Calculated properties

r2SCAN+rVV10 run on V₂O₅ (space group Pnma) finished: pressure coefficient of the highest-frequency mode = 1.5 cm-1/GPa, −∂ln ν/∂ln V for the topmost phonon mode = 0.06, minimum Grüneisen coefficient of vibrational modes with wavenumbers of at least 50 cm-1 = -1.2, bulk modulus of elasticity = 43 GPa [experimental value: V2O5 (Pmmn): bulk modulus = 50 GPa]
r2SCAN run on Mn2Co3Ga (space group P-3m1) finished: pressure coefficient of the highest-frequency mode = 2.6 cm-1/GPa, −∂ln ν/∂ln V for the topmost phonon mode = 1.61, minimum Grüneisen coefficient of vibrational modes with wavenumbers of at least 50 cm-1 = 1.4, bulk modulus of elasticity = 176 GPa
r2SCAN run on BaZn(SeO₃)₂ (space group P2₁/c) finished: pressure coefficient of the highest-frequency mode = 7.3 cm-1/GPa, −∂ln ν/∂ln V for the topmost phonon mode = 0.25, bulk modulus of elasticity = 30 GPa
r2SCAN run on cubic BaNbO₃ finished: pressure coefficient of the highest-frequency mode = 7.4 cm-1/GPa, −∂ln ν/∂ln V for the topmost phonon mode = 2.60, minimum Grüneisen coefficient of vibrational modes with wavenumbers of at least 50 cm-1 = 0.61, bulk modulus of elasticity = 184 GPa
r2SCAN run on FeNiAs (space group Pm) finished: pressure coefficient of the highest-frequency mode = 3.8 cm-1/GPa, −∂ln ν/∂ln V for the topmost phonon mode = 1.82, minimum Grüneisen coefficient of vibrational modes with wavenumbers of at least 50 cm-1 = 0.8, bulk modulus of elasticity = 139 GPa
r2SCAN run on γ-Y₂Si₂O₇ finished: pressure coefficient of the highest-frequency mode = 4.5 cm-1/GPa, −∂ln ν/∂ln V for the topmost phonon mode = 0.57, minimum Grüneisen coefficient of vibrational modes with wavenumbers of at least 50 cm-1 = -2.7, bulk modulus of elasticity = 142 GPa [experimental value: bulk modulus = 112 GPa (γ, ceramic)]
r2SCAN run on Sc3ZrN4 (space group Cmmm) finished: pressure coefficient of the highest-frequency mode = 3.7 cm-1/GPa, −∂ln ν/∂ln V for the topmost phonon mode = 1.31, minimum Grüneisen coefficient of vibrational modes with wavenumbers of at least 50 cm-1 = 1.06, bulk modulus of elasticity = 225 GPa
r2SCAN run on YAuSi (space group P63/mmc) (remark: In frozen waves, with the same functional and other k-points, the mode nearest to the one at 6 cm⁻¹ lies at 19i, so that frequency is doubtful) finished: pressure coefficient of the highest-frequency mode = 4.5 cm-1/GPa, −∂ln ν/∂ln V for the topmost phonon mode = 1.38, minimum Grüneisen coefficient of vibrational modes with wavenumbers of at least 50 cm-1 = 0.92, bulk modulus of elasticity = 99 GPa